* Co1 P1 Ti1 [Pnma, no. 62], valence-band holes: r2SCAN+SOC (remark: The undoped crystal's own electrons and holes change the coefficient by 10 μV/K or more up to 10²¹ per cm³ at 300 K, up to 10²¹ at 600 K and up to 10²¹ at 900 K, and the second set's often at heavier doping and lower temperature too. Those values, of which some even have their sign reversed, hang on the overlap, and on giving electrons and holes the same relaxation time. r2SCAN can close a real gap. HSE06 gives these bands no gap) thermoelectric power (TEP) at 600 K with doping of 1e+18 per cubic centimetre -7 uV/K, thermoelectric power (TEP) at 600 K with doping of 1e+19 per cubic centimetre -6 uV/K, thermoelectric power (TEP) at 600 K with doping of 1e+20 per cubic centimetre -2 uV/K, thermoelectric power (TEP) at 600 K with doping of 1e+21 per cubic centimetre 35 uV/K